First-principles data

According to r²SCAN, the (100) surface of PtSnO4 (I41md) (ending in O over PtSnO2) has a surface energy per unit area of 1.49 J/m^2.
According to r²SCAN, the (20-25) facet of Na$_{2}$Ti$_{3}$Cl$_{8}$ (R-3m) (remark: may be polar) has a surface energy per unit area of 0.37 J/m^2.
According to r²SCAN, the (1 0 0) facet of ZrRh$_{3}$B (Pm-3m) (outermost layer half a layer of ZrRh, subsurface Rh$_{2}$B) has a surface energy per unit area of 2.29 J/m^2.
According to HSE12s, the (1 0 1) facet of Ta$_{5}$Cu$_{4}$Ge$_{4}$ (I4/m) (3.4 Å thick layer) (remark: doubtful: it includes the strain energy of another functional's geometry) has a surface energy per unit area of 2.30 J/m^2.
At the r²SCAN level, the (110) surface of Bi2PdO4 (P4/ncc) shows a surface energy per unit area of 0.64 J/m^2.
According to r²SCAN, the (1 0 1) facet of Na$_{2}$Mg$_{2}$NiH$_{6}$ (Pnma) (outermost layer Na, subsurface 2 H (out of NaH$_{2}$), Na, Na (out of NaH$_{2}$) and NaH$_{3}$) has a surface energy per unit area of 0.53 J/m^2.
According to GGA-PBEsol, the (113) surface of TiCuSiAs (P4/nmm) has a surface energy per unit area of 1.47 J/m^2.
At the HSE06 level, the (11-20) facet of Ti$_{2}$InN (R3m) (4.6 Å thick layer) (remark: doubtful: it includes the strain energy of another functional's geometry) shows a surface energy per unit area of 1.82 J/m^2.
At the r²SCAN level, the (02-21) surface of Ta6Zn7 (R-3m) shows a surface energy per unit area of 2.43 J/m^2.
According to r²SCAN, the (2 1 0) facet of HfCoSi (Pnma) has a surface energy per unit area of 2.28 J/m^2.
At the r²SCAN level, the (0 1 1) facet of La$_{8}$CrV$_{7}$O$_{32}$ (P1) shows a surface energy per unit area of 0.61 J/m^2.
According to r²SCAN, the (1 1 1) facet of Sr$_{3}$Pt$_{2}$O$_{6}$ (C2/c) (outermost layer Sr, subsurface Sr and 2 O) has a surface energy per unit area of 0.89 J/m^2.
According to r²SCAN, the (3 0 1) facet of CaGdTiTaO$_{7}$ (Imma) has a surface energy per unit area of 1.35 J/m^2.
At the r²SCAN level, the (1 1 0) facet of LuMgZn$_{2}$ (Fm-3m) shows a surface energy per unit area of 1.30 J/m^2.
At the r²SCAN level, the (10-11) surface of LaPdIn (P-62m) shows a surface energy per unit area of 1.10 J/m^2.
According to r²SCAN+D3(BJ)-ATM, the (0 0 1) facet of UMoC$_{2}$ (Pnma) (11.0 Å thick layer) has a surface energy per unit area of 3.32 J/m^2.
According to r²SCAN+rVV10, the (1 0 0) facet of YNiGe$_{2}$ (Cmcm) (8.1 Å thick layer) (remark: doubtful: it includes the strain energy of another functional's geometry) has a surface energy per unit area of 1.55 J/m^2.
According to optB88-vdW, the (10-10) surface of Zr3IrRh2Zn3 (P-62m) (18.8 Å film) (remark: doubtful: it includes the strain energy of another functional's geometry) has a surface energy per unit area of 2.11 J/m^2.
According to r²SCAN, the (1 2 0) facet of MgGa$_{2}$SiN$_{4}$ (Pmn2$_{1}$) has a surface energy per unit area of 1.94 J/m^2.
According to r²SCAN, the (0 1 3) facet of Ti$_{6}$MnRu$_{5}$ (Immm) (spin-restricted) has a surface energy per unit area of 3.16 J/m^2.
According to r²SCAN, the (001) surface of CaTbGe3 (Pmmn) has a surface energy per unit area of 0.47 J/m^2.
At the r²SCAN+rVV10 level, the (221) surface of Li2PtIn (F-43m) shows a surface energy per unit area of 1.07 J/m^2.
According to r²SCAN, the (11-20) facet of LaLuO$_{3}$ (P3m1) (3.7 Å thick layer) has a surface energy per unit area of 1.06 J/m^2.
At the r²SCAN level, the (11-20) facet of Ti$_{5}$NbFe$_{4}$ (R-3m) (spin-restricted) shows a surface energy per unit area of 2.47 J/m^2.